According to r2SCAN meta-GGA, K2CuAl3F12 [R-3m] has a volume of the conventional unit cell (hexagonal axes, Z = 3) of 711.7 Å³.
According to GAM, Ga6N5As [P31m] has a volume of the conventional unit cell of 165.8 Å³ and a number of formula units Z of 1.
According to PET-OMat-S (machine-learned potential), CoIr2Si6 [P-3m1] has a volume of the conventional unit cell of 132.4 Å³, a number of atoms in the cell of 9 and a volume per atom of 14.72 Å³.
At the r2SCAN meta-GGA level, HN8Ni2Sc8 [C2/m] shows a volume of the conventional unit cell of 418.0 Å³ and a number of formula units Z of 2.
At the r2SCAN meta-GGA level, rubidium permanganate (RbMnO4) [Pnma] shows a volume of the conventional unit cell (24 atoms) of 410.4 Å³.
At the PET-OMat-S (machine-learned potential) level, Pt3PdGe4 [Pm] shows a volume of the conventional unit cell (Z = 1) of 134.4 Å³.
According to r2SCAN meta-GGA, CdGa2O2 [P21/c] has a volume of the conventional unit cell (Z = 4) of 316.2 Å³ and a volume per atom of 15.81 Å³.
According to r2SCAN meta-GGA, Ca2Ni5Zn12 [R-3m] has a volume of the conventional unit cell (hexagonal axes) of 831.6 Å³ and a number of formula units Z of 3.
According to r2SCAN+rVV10, C4O3PRb [P1] has a volume of the conventional unit cell (54 atoms) of 740.3 Å³.
According to r2SCAN+rVV10, InLa2Si2 [Pbam] has a volume of the conventional unit cell of 505.8 Å³ and a number of formula units Z of 4.
According to r2SCAN meta-GGA, barium silicofluoride (BaSiF6) [R-3m] has a volume of the conventional unit cell (hexagonal axes) of 313.3 Å³, a number of formula units Z of 3 and a volume per atom of 13.05 Å³.
According to GFN1-xTB (tight binding), Ga4Al3As7 [P1] has a volume of the conventional unit cell (14 atoms) of 321.7 Å³ and a volume per atom of 22.98 Å³.
According to r2SCAN meta-GGA, Er2Si3Zn [Fmmm] has a volume of the conventional unit cell (48 atoms) of 880.3 Å³.
According to r2SCAN meta-GGA, K2Zn3SiAs4 [C222] has a volume of the conventional unit cell (20 atoms) of 466.6 Å³.
At the SevenNet-0 (machine-learned potential) level, AgCu3NiRh [I4/mmm] shows a volume of the conventional unit cell (24 atoms) of 316.4 Å³ and a volume per atom of 13.18 Å³.
According to r2SCAN meta-GGA, NaPbNi2Te2 [P63/mmc] has a volume of the conventional unit cell of 268.2 Å³ and a number of formula units Z of 2.
According to rVV10, Sb3GaS4Te2 [Cm] has a volume of the conventional unit cell (Z = 2) of 549.5 Å³ and a volume per atom of 27.48 Å³.
According to DFT (PBEsol), PbIn [R-3m] has a volume of the conventional unit cell (hexagonal axes) of 166.8 Å³ and a number of atoms in the cell of 6.
At the PBE+D3(BJ) level, Mg2SnBr6 [C2/m] shows a volume of the conventional unit cell (18 atoms) of 526.9 Å³.
At the DFT (PBE) level, BiGeSb3SnTe8 [Pm] shows a volume of the conventional unit cell (Z = 1) of 445.9 Å³.
At the r2SCAN meta-GGA level, Nb4Ni9Ti2 [P-1] shows a volume of the conventional unit cell of 196.9 Å³ and a number of atoms in the cell of 15.
According to DFT-LDA, SbScSeTe2 [R3m] has a volume of the conventional unit cell (hexagonal axes, Z = 3) of 410.8 Å³ and a volume per atom of 27.39 Å³.
According to DFT (PBEsol), C2Si5Sn [Amm2] has a volume of the conventional unit cell of 251.3 Å³, a number of formula units Z of 2 and a volume per atom of 15.71 Å³.
According to HSE06 hybrid DFT, As3CuPb2 [Cc] has a volume of the conventional unit cell of 657.3 Å³ and a number of atoms in the cell of 24.
At the r2SCAN meta-GGA level, Ho6Mn23 [Fm-3m] shows a volume of the conventional unit cell (Z = 4) of 2037 Å³ and a volume per atom of 17.56 Å³.
According to r2SCAN+rVV10, ilmenite-type zinc metastannate has a volume of the conventional unit cell (hexagonal axes) of 338.7 Å³ and a number of atoms in the cell of 30.
According to r2SCAN+rVV10, Ag2CdS3SeSi [Pmn21] has a volume of the conventional unit cell of 361.0 Å³, a number of formula units Z of 2 and a volume per atom of 22.56 Å³.
According to r2SCAN meta-GGA, AuInNb8 [P4mm] has a volume of the conventional unit cell (10 atoms) of 182.8 Å³.
At the PBE+D3(BJ) level, BiSb3Se3Te3 [Cm] shows a volume of the conventional unit cell of 589.7 Å³ and a number of atoms in the cell of 20.
According to r2SCAN meta-GGA, In2AlAs3 [I-4m2] has a volume of the conventional unit cell of 317.4 Å³, a number of formula units Z of 2 and a volume per atom of 26.45 Å³.
At the HSE06 hybrid DFT level, SrPd2SiP [I4mm] shows a volume of the conventional unit cell (Z = 2) of 178.7 Å³.
According to r2SCAN meta-GGA, CoHf6Si2 [P-62m] has a volume of the conventional unit cell of 165.8 Å³ and a number of atoms in the cell of 9.